According to optPBE-vdW, C15 ScNi₂ has a Poisson's ratio from the Hill-averaged bulk and shear moduli of 0.317, an aggregate compressional wave velocity VP of 5.768 km s⁻¹, a transverse acoustic velocity vT in polycrystalline form of 2.989 km s⁻¹ and an elastic Debye temperature θD of 414.9 K.
According to LDA, NaCl-type YSb has a Poisson's ratio from the Hill-averaged bulk and shear moduli of 0.263, an aggregate compressional wave velocity VP of 4.504 km s⁻¹, a transverse acoustic velocity vT in polycrystalline form of 2.555 km s⁻¹ and an elastic Debye temperature θD of 279.1 K.
At the r²SCAN level, cubic ordered Sc₀.₂₅In₀.₇₅N in Pm3̄m, No. 221 shows a Poisson's ratio from the Hill-averaged bulk and shear moduli of 0.251, an aggregate compressional wave velocity VP of 6.791 km s⁻¹, a transverse acoustic velocity vT in polycrystalline form of 3.916 km s⁻¹ and an elastic Debye temperature θD of 559.1 K.
At the GGA-PBEsol level, Sr2ScSbO6 in Fm-3m shows a Poisson's ratio from the Hill-averaged bulk and shear moduli of 0.241, an aggregate compressional wave velocity VP of 7.155 km s⁻¹, a transverse acoustic velocity vT in polycrystalline form of 4.178 km s⁻¹ and an elastic Debye temperature θD of 586.3 K.
At the GGA-PBEsol level, cubic Ba₃GeO₅ in P4̄3m, No. 215 shows a Poisson's ratio from the Hill-averaged bulk and shear moduli of 0.359, an aggregate compressional wave velocity VP of 4.455 km s⁻¹, a transverse acoustic velocity vT in polycrystalline form of 2.090 km s⁻¹ and an elastic Debye temperature θD of 263.6 K.